Calculated properties

K₂AgPbF₆ [P2₁/c] | DFT-r2SCAN | electric field gradient V_zz at K: -1.13 ×10²¹ V/m² | K quadrupolar asymmetry parameter η_Q: 0.41 | magnitude of the K quadrupole coupling constant: 1.65 MHz | highest zero-field quadrupole resonance frequency of the K nuclei: 0.848 MHz | electric field gradient V_zz at Pb: 2.75 ×10²¹ V/m² | Pb quadrupolar asymmetry parameter η_Q: 0.67